Simulation summary

crystal & symmetry & theory & magnetic moment per formula unit [μB] \\
\hline
MgZnIn2 & P4/mmm & r²SCAN+rVV10 & 0.00 \\